DFT results

With HSE06 + spin-orbit coupling, we obtain for n-type conduction in orthorhombic GaTeCl (Pnnm) a thermopower S with 1e+18 carriers/cm³ at 600 K of -656 μV K⁻¹, a thermopower S with 1e+19 carriers/cm³ at 600 K of -458 μV K⁻¹, a thermopower S with 1e+20 carriers/cm³ at 600 K of -264 μV K⁻¹ and a thermopower S with 1e+21 carriers/cm³ at 600 K of -98 μV K⁻¹.

With vdW-DF-cx, we obtain for Ca2SnO4 (Pbam) a calculated minimum direct band gap of 2.621 eV. Experimentally, Ca2SnO4 (Pbam) has a band gap of 5.05 eV.

Calculations on orthorhombic BaAg2SiS4 (I222) with r2SCAN (remark: signs depend on the cell's orientation) yield a second-order NLO tensor element d14 of -6.05 pm/V.

Calculations on tetragonal InCrBr2F (P4/mmm) with r2SCAN+U+rVV10 yield a net magnetization of 0.00 μ_B/atom.

Calculations on rhombohedral Li5NCl2 (R-3m) with HSE06 yield a high-frequency dielectric constant of 3.31, a n of 1.82, a linear birefringence of 0.019, an optical reflectivity at photon energies below Eg of 0.084 and an optical polarizability of 11.2 Å³ per formula unit.

With r2SCAN, we obtain for orthorhombic PrPt (Pnma) a closest Pt–Pt contact distance of 2.96 Å and a nearest-neighbour Pr–Pt distance of 2.98 Å.

Calculations on a Co_Ga center in rhombohedral neodymium gallium borate (R32) with r2SCAN with HSE06 band edges yield a ZPL energy for electron capture by the +1 charge state of 5.45 eV, a reorganization energy for electron capture by the q = +1 defect of 0.81 eV, an average phonon energy for electron capture in charge state +1 of 106 meV, a lower limit of the Huang-Rhys parameter for electron capture at q = +1 of 7.6, a classical barrier for nonradiative electron capture in the +1 charge state of 6.66 eV and a luminescence peak if a centre of charge +1 captures an electron radiatively of 4.64 eV.

Calculations on BiIn2S4 (P4/nnc) with r2SCAN shifted to the HSE06 gap + spin-orbit coupling yield a zero-frequency electronic refractive index of 2.66, a high-frequency dielectric constant of 7.06, a refractive index at 589 nm of 3.04, a birefringence in the long-wavelength limit of 0.003, an optical birefringence at 589 nm of 0.100 and a direct optical absorption onset E_onset at 1 μm⁻¹ of 2.42 eV.

With r2SCAN+rVV10 and r2SCAN, we obtain for orthorhombic AlPSe2S2 (P222) a Fröhlich coupling constant α for electrons of 0.880, a stabilisation energy of the electron polaron of 44 meV, an effective mass of the electron polaron of 1.4 m₀, a hole Fröhlich coupling constant of 0.984, an E_bind of the hole polaron of 49 meV and a h⁺ polaron eff. mass of 1.7 m₀.

Calculations on the germanium–InxGa1−xAs (x = 0.25) heterointerface (substrate: Ge(110)) with HSE06 + spin-orbit coupling yield a valence band offset Ev(first layer) − Ev(second layer) of 0.430 eV, a calculated energy gap of the first layer of 0.716 eV and a calculated energy gap of the second layer of 0.977 eV.

Calculations on MgHg2Br6 (C2/m) with r2SCAN+rVV10 yield an energy above hull (E_hull) of 45 meV/atom, a cohesive energy of 2.24 eV atom⁻¹, a crystal density of 5.54 g/cm3 and a formation energy with SOC of -0.882 eV atom⁻¹.

With HSE06, we obtain for Pd2CuAu (P4/mmm) (remark: doubtful: it relaxed to a cell whose proportions differ from the given one's by over 8%) an enthalpy of formation of -0.17 eV atom⁻¹.

Calculations on tetragonal Ba2Ir3PtSb4 (P-4m2) with r2SCAN yield a main component Vzz of the EFG tensor at Ba of 1.27 ×10²¹ V/m², an asymmetry parameter η of the Ba EFG tensor of 0.69, a Ba NQCC (absolute value) of 7.24 MHz and a maximum barium nuclear quadrupole resonance (NQR) frequency of 3.89 MHz.

With r2SCAN + spin-orbit coupling, we obtain for n-type conduction in tetragonal CZTS (P-42m) (remark: The undoped crystal's own electrons and holes change the coefficient by 10 μV/K or more up to 10¹⁸ per cm³ at 300 K, up to 10¹⁹ at 600 K and up to 10²⁰ at 900 K, and the second set's often at heavier doping and lower temperature too. Those values hang on the gap, and on giving electrons and holes the same relaxation time. r2SCAN usually makes a gap too narrow. HSE06 gives these bands a gap of 0.98 eV) a maximum S²σ/τ at room temperature of 2.9 ×10¹⁰ W/(m K² s), a maximum S²σ/τ at 600 K of 8.9 ×10¹⁰ W/(m K² s) and a maximum S²σ/τ at 900 K of 16 ×10¹⁰ W/(m K² s).

With r2SCAN, we obtain for rhombohedral LiClF6 (R-3) an average volume per atom of 12.9 Å³/atom.

Calculations on MnOF (C2/m) with r2SCAN+U yield a net magnetization of 0.00 μ_B/atom.